First-principles data

VO2F (Pm) by r2SCAN+U+rVV10, harmonic, at constant volume → phonon heat capacity at 298 K in the harmonic approximation (r2SCAN+U) 73.2 J/(mol K)
Li4WO5 (P-1) by r2SCAN+U, harmonic, at constant volume → phonon heat capacity at 298 K in the harmonic approximation (r2SCAN+U) 184 J/(mol K)